DFT results

Within r²SCAN+rVV10, CsBaPS4 (space group Pnma) is found to have a heat capacity at constant volume (50 K) of 63.0 J/(mol K), a heat capacity at constant volume (100 K) of 103.6 J/(mol K), a heat capacity at constant volume (200 K) of 140.0 J/(mol K), a heat capacity at constant volume (298 K) of 155.4 J/(mol K), a heat capacity at constant volume (600 K) of 168.7 J/(mol K) and a heat capacity at constant volume (1000 K) of 172.2 J/(mol K). CaCu5-type SrCu$_5$ was studied in DFT (r2SCAN), where its heat capacity at constant volume (50 K) equals 51.0 J/(mol K), its heat capacity at constant volume (100 K) equals 106.2 J/(mol K), its heat capacity at constant volume (200 K) equals 136.2 J/(mol K), its heat capacity at constant volume (298 K) equals 143.4 J/(mol K), its heat capacity at constant volume (600 K) equals 148.2 J/(mol K) and its heat capacity at constant volume (1000 K) equals 148.8 J/(mol K). ZnGeAsP (space group Cc, No. 9) was studied in DFT (r2SCAN), where its heat capacity at constant volume (50 K) equals 23.6 J/(mol K), its heat capacity at constant volume (100 K) equals 52.4 J/(mol K), its heat capacity at constant volume (200 K) equals 80.8 J/(mol K), its heat capacity at constant volume (298 K) equals 90.0 J/(mol K), its heat capacity at constant volume (600 K) equals 97.2 J/(mol K) and its heat capacity at constant volume (1000 K) equals 98.8 J/(mol K). NASICON-type NaTi$_2$(PO$_4$)$_3$ was studied in DFT (r2SCAN), where its heat capacity at constant volume (50 K) equals 43 J/(mol K), its heat capacity at constant volume (100 K) equals 117 J/(mol K), its heat capacity at constant volume (200 K) equals 227 J/(mol K), its heat capacity at constant volume (298 K) equals 293 J/(mol K), its heat capacity at constant volume (600 K) equals 389 J/(mol K) and its heat capacity at constant volume (1000 K) equals 423 J/(mol K).